r²SCAN+rVV10 predicts that C$_{15}$H$_{16}$O$_2$S$_2$ in P-1 has a volume of 9 Å3/atom.

r2SCAN meta-GGA gives Cu2 F9 Pb1 Rb3 in P-3m1 a volume of 16 Å3/atom.

rVV10 gives HfTi2Se6 in P-31m a volume of 24 Å3/atom.

DFT (PBEsol) gives Ag2 Li1 Sb1 Te4 in I-42m a volume of 32 Å3/atom.

r²SCAN+rVV10 gives CsBi5S8 in C2/m a volume of 29 Å3/atom.

DFT (PBEsol) predicts that CrMoMn2Rh12 in I4/mmm has a volume of 13 Å3/atom.

HSE06 hybrid DFT gives MoRh2Zn in P4/mmm a volume of 14 Å3/atom.

r2SCAN meta-GGA predicts that B1 O9 P2 Pb1 Zn1 in P-1 has a volume of 12 Å3/atom.